Q: What does r2SCAN+rVV10 give for CuGaTeSe in Cc?
A: The elastic constant C11 is 111 GPa, the elastic constant C12 is 30.0 GPa, the elastic constant C13 is 52.3 GPa, the elastic constant C22 is 111 GPa, the elastic constant C23 is 52.3 GPa and the elastic constant C33 is 89.8 GPa.